Calculated properties

Formula	Space group	Theory	ε′(633 nm)	Im(ε) at 633 nm
YOsPO	P4/nmm	r2SCAN	14	10
CaRhSn2	Cmcm	r2SCAN	1.3	13
La5Pd5Au2	#12	r2SCAN	-0.54	14
Sc5Se6	C2/m	r2SCAN	2.2	1.6
ScTeSe4	#12	r2SCAN+rVV10	14	5.2
CaZrTaIr2	#119	r2SCAN	2.9	13
Ba2AuAt	#166	r2SCAN+rVV10	1.3	4.6
ordered HfIn0.8Al0.2	#123	r2SCAN	3.0	18
Sc3MoRu4	#123	r2SCAN	-1.5	25
LaSi2	#191	r2SCAN	-11	15
La2Zn7Ga	P-4m2	r2SCAN	-4.1	18
Zr4AlGe	#97	r2SCAN	2.1	18
Ni5AlP2	Immm	r2SCAN	-5.9	12
Sr3CaRh	#12	r2SCAN	-4.3	7.6
Cu3Au-type HfPt3	-	r2SCAN	12	47
Sr2PdSi	R3m	r2SCAN+rVV10	-6.3	5.8
La2Ge5	Cmmm	r2SCAN	0.22	20
Y2CuGe6	#38	r2SCAN	-5.8	24
NiPtZnAl	F-43m	r2SCAN	-5.2	9.7
BiTh2N2	I4/mmm	r2SCAN	5.8	1.0
YbNi2B2C	#139	r2SCAN	-2.2	20
VRhGa2	#225	r2SCAN	6.8	14
RhIr2B2	#11	r2SCAN	1.3	20
Pd12CuAl3	#123	r2SCAN	-8.6	23
YPd4	#74	r2SCAN	0.21	21
ScAg7	#225	r2SCAN	-11	18
CaIrZnIn	#12	r2SCAN	-5.4	19
HfNiRhAu	#47	r2SCAN	17	38
Y2MgSe3	#139	r2SCAN	2.0	6.9
La2P3	R-3m	r2SCAN	3.6	16
AgBi2SbTe4	#10	r2SCAN+rVV10	-18	34
ordered Mg1.5Zn4.5Cu	#71	r2SCAN	-20	15